Simulation summary

Rb2Ag2ThSe4 [C2/m] was studied in r2SCAN+rVV10, where its field gradient Vzz (Rb) equals -1.79 ×10²¹ V/m², its field gradient's asymmetry (Rb) equals 0.02, its quadrupole coupling size (Rb) equals 5.78 MHz, its highest NQR line (Rb) equals 2.89 MHz, its field gradient Vzz (Ag) equals -1.35 ×10²¹ V/m² and its field gradient's asymmetry (Ag) equals 0.78.